Simulation summary

[r²SCAN] La3IrGa3 (C2/m), 193Ir Mössbauer spectrum: isomeric shift of iridium referred to Ir metal = 1.06 mm/s
[r²SCAN] Co2Ir (Pnma), Ir-193 Mossbauer data: isomeric shift of iridium referred to Ir metal = 0.56 mm/s
[r²SCAN] Ge4IrNi3Sr2 (P-4m2), Ir-193 Mossbauer data: isomeric shift of iridium referred to Ir metal = 0.12 mm/s